Simulation summary

Calculations on CaZnSn (P6₃mc, hexagonal) with DFT-r2SCAN yield a unscreened plasma energy of free electrons of 1.67 eV, a least unscreened plasma energy over polarisations of 1.32 eV, a lowest plasmon of 12.98 eV, a sunlight absorbed by an opaque piece of 46 %, a daylight through a 10 nm film of 8 % and a width of hyperbolic range of 0.00 eV.